Ga3Al2P5 (Cm) by LDA -> unit cell volume 397.1 Å³, number of formula units Z 2
SnInAs (I4mm, tetragonal) by PET-OMat-S (machine-learned potential) -> cell volume (6 atoms) 157.6 Å³